DFT results

Within DFT-PBEsol, the cesium sodium lithium antimonide CsNaLiSb (R3m, No. 160) is found to have a lowest optical phonon at the zone centre (negative if imaginary) of 46.46 cm⁻¹.

Within DFT-PBEsol, the lanthanum iron aluminum oxide La2FeAlO6 (I4/m, No. 87) (+3% biaxial strain in the (001) plane) (remark: not the ground state) is found to have a lowest optical phonon at the zone centre (negative if imaginary) of -104.8 cm⁻¹.

ordered Cd0.25Hg0.75O (Pm, No. 6) (-2% biaxial strain in the (010) plane) was studied in rVV10, where its lowest optical phonon at the zone centre (negative if imaginary) equals -79.63 cm⁻¹.

Within DFT (r2SCAN), the thallium selenide Tl2Se (P-3m1, No. 164) is found to have a lowest optical phonon at the zone centre (negative if imaginary) of 48.22 cm⁻¹.

TaRhPt intermetallic (P6_3/mmc, No. 194) was studied in hybrid DFT (HSE06), where its lowest optical phonon at the zone centre (negative if imaginary) equals 65.52 cm⁻¹.

Within PET-OMAD-S (machine-learned potential), HfNb2Mo intermetallic (P4/mmm, No. 123) (+1.5% shear strain between [001] and [100]) is found to have a lowest optical phonon at the zone centre (negative if imaginary) of 100.6 cm⁻¹.

Within DFT (r2SCAN), CrMoPt8 (P4/m) is found to have a lowest optical phonon at the zone centre (negative if imaginary) of 80.92 cm⁻¹.

K2AlInO4 (P2/m) was studied in SevenNet-0 (machine-learned potential), where its lowest optical phonon at the zone centre (negative if imaginary) equals 100.2 cm⁻¹.

TiCr5Tl2 (P-4m2) was studied in PET-OMat-S (machine-learned potential), where its lowest optical phonon at the zone centre (negative if imaginary) equals 61.83 cm⁻¹.

Within DFT (r2SCAN), Ba2ZnO2ClBr (I4mm, No. 107) is found to have a lowest optical phonon at the zone centre (negative if imaginary) of 67.17 cm⁻¹, a mean electronic relative permittivity of 3.801, a long-wavelength refractive index (mean over directions) of 1.950 and a birefringence (extraordinary less ordinary index) of -0.036.

In3Ga2As5 (R3m) (+3% biaxial strain in the (0001) plane) was studied in SevenNet-l3i5 (machine-learned potential), where its lowest optical phonon at the zone centre (negative if imaginary) equals 35.49 cm⁻¹.

Within SevenNet-l3i5 (machine-learned potential), the strontium palladium nickel arsenide Sr2PdNiAs4 (Amm2, No. 38) is found to have a lowest optical phonon at the zone centre (negative if imaginary) of 59.50 cm⁻¹.

Within Stillinger-Weber (force field), Cd3ZnSe3Te (Cm) (+1.5% uniaxial strain along [100], other dimensions held) is found to have a lowest optical phonon at the zone centre (negative if imaginary) of 65.21 cm⁻¹.

Si7C (Amm2, No. 38) was studied in hybrid DFT (HSE06), where its lowest optical phonon at the zone centre (negative if imaginary) equals 97.66 cm⁻¹.

Sn4ZrS4Se6 (P3m1, No. 156) was studied in r2SCAN+D3(BJ), where its lowest optical phonon at the zone centre (negative if imaginary) equals 13.10 cm⁻¹.

Within DFT-PBEsol, ScBi2SbS6 (P1, No. 1) (-2.4% uniaxial strain along [001]) is found to have a lowest optical phonon at the zone centre (negative if imaginary) of 35.01 cm⁻¹, a mean electronic relative permittivity of 11.46 and a long-wavelength refractive index (mean over directions) of 3.385.